When Ca3Ni2Ge3 (Cmcm) is calculated with DFT (r2SCAN), the formation energy per atom is -0.59 eV atom⁻¹.